[r2SCAN] HgInAsS (space group R3m, #160): lowest optical phonon at the zone centre (negative if imaginary) = 27.55 cm⁻¹
[r2SCAN+U] Ca2Fe2O7 (space group Imma, #74): vibrational free energy (50 K) = 64 meV/atom, vibrational free energy (100 K) = 63 meV/atom, vibrational free energy (200 K) = 55 meV/atom, vibrational free energy (298 K) = 40 meV/atom, vibrational free energy (600 K) = -44 meV/atom, vibrational free energy (1000 K) = -211 meV/atom
[rev-vdW-DF2] ZnBi2Te (space group R3m), on the lattice of ZnSb2Te: bulk modulus = 47 GPa
[r2SCAN] Y6UO12 (space group R-3, #148): vibrational free energy (50 K) = 60 meV/atom, vibrational free energy (100 K) = 58 meV/atom, vibrational free energy (200 K) = 49 meV/atom, vibrational free energy (298 K) = 31 meV/atom, vibrational free energy (600 K) = -59 meV/atom, vibrational free energy (1000 K) = -236 meV/atom
[r2SCAN with HSE06 band edges] Gd2S3-type Y2O3 (space group Pnma), interstitial Li, in the growth that favours it most: formation energy with Fermi level in mid gap = -1.27 eV
[r2SCAN+rVV10] Pm-3m LuPd(100) deposited on P21/c Ba3As14(011): shortest distance across = 2.63 Å, interface dipole = -0.57 eV
[r2SCAN+rVV10 with HSE06 band edges] F-43m CdSe(110) on Fd-3m Lu2Sn2O7(110): valence offset (film less substrate) = 1.69 eV, conduction offset (film less substrate) = -1.37 eV
[r2SCAN] Ba4SrCa (space group P2/m): plasma frequency = 1.51 eV, rms Fermi velocity = 2.29 ×10⁵ m/s, lowest plasma frequency = 1.29 eV, highest plasma frequency = 1.79 eV
[r2SCAN+rVV10] BaPdSe2 (space group Cmcm), at 300 K: frequency below which heat is carried (50%) = 44 cm-1, frequency below which heat is carried (90%) = 137 cm-1
[r2SCAN+rVV10] ZrS2I2 (space group P-1, #2): elastic constant (C24) = -0.4 GPa, elastic constant (C25) = 1.2 GPa, elastic constant (C26) = 5.4 GPa, elastic constant (C34) = -1.0 GPa, elastic constant (C35) = 1.2 GPa, elastic constant (C36) = 0.9 GPa
[r2SCAN+U] CuMgV2O6 (space group P-1, #2): volume = 11 Å³/atom
[r2SCAN] CuSiAsTe (space group R3m, #160): lowest optical phonon at the zone centre (negative if imaginary) = 55.04 cm⁻¹